| Compound | Theory | Ti spin moment [μ_B] | Co spin moment [μ_B] |
|---|---|---|---|
| half-Heusler titanium cobalt antimonide | PBE+U | 0.00 | 0.00 |